Calculated properties

MoNi2Si2 (I4/mmm) by r²SCAN => unit cell volume (10 atoms) 119.5 Å³, volume per atom 11.95 Å³
TiNi2Al9 (P-1) by r²SCAN => unit cell volume 174.2 Å³, number of formula units Z 1
RuGe (Pm-3m) by r²SCAN => unit cell volume 27.26 Å³, number of atoms in the cell 2
SiGeN2O (P2_1) by PBEsol => unit cell volume (Z = 2) 128.9 Å³
Cs2Rb2Na8As3P (Fmm2) by PBEsol => unit cell volume 2026 Å³, number of formula units Z 4
Mg2CrB6 (Pbam) by r²SCAN => unit cell volume (Z = 4) 331.2 Å³, volume per atom 9.200 Å³
HfTaNb2N4 (P4mm) by r²SCAN+SOC => unit cell volume (Z = 1) 87.40 Å³
Nb3As2 (P4/m) by r²SCAN => unit cell volume (Z = 4) 345.0 Å³